First-principles data

According to r2SCAN, MgNi6Ge6 (space group No. 191) has a Ni 3d electron count per atom (filled states) of 8.9, a nickel 3d band centre (filled states only, Fermi level at zero) of -2.44 eV, a Ge 4s electron count per atom (filled states) of 1.5, a germanium 4s band centre (filled states only, Fermi level at zero) of -9.45 eV, a Ge 4p electron count per atom (filled states) of 3.0 and a germanium 4p band centre (filled states only, Fermi level at zero) of -4.51 eV.
At the r2SCAN level, Sr2AuGe3 (space group No. 12) shows a mean atomic volume of 25 A^3/atom.
According to r2SCAN, Mg2Pd5Zn (space group No. 55) has a density of states at the Fermi energy of 0.26 per eV per atom.
According to HSE06+SOC, holes in K4UO5 (space group P-1) (remark: The holes are so heavy that they may hop rather than move in bands, which the calculation assumes) has a thermopower S with 1e+18 carriers/cm³ at 300 K of 786 μV K⁻¹, a thermopower S with 1e+19 carriers/cm³ at 300 K of 588 μV K⁻¹, a thermopower S with 1e+20 carriers/cm³ at 300 K of 389 μV K⁻¹ and a thermopower S with 1e+21 carriers/cm³ at 300 K of 191 μV K⁻¹.
According to r2SCAN+rVV10 shifted to the HSE06 gap, PrHoH2Br4 (space group P-6m2) has an index of refraction at 589 nm for light polarized perpendicular to the c-axis of 2.18 and a RI at 589 nm (along c) of 2.08.
According to r2SCAN+D3(BJ), C6H5N3OS (space group No. 4) (under an applied pressure of 4 GPa) (remark: without LO-TO splitting) has a top zone-centre optical mode of 3224 cm^-1.
According to vdW-DF2, TiTaWRu (space group No. 99) has a formation energy per atom of -0.3 eV atom⁻¹.
According to r2SCANh, chalcopyrite ZnSnP2 (space group I-42d) has a B0 of 76 GPa. Measurements on it find a bulk modulus of 69.4 GPa (chalcopyrite, 298 K).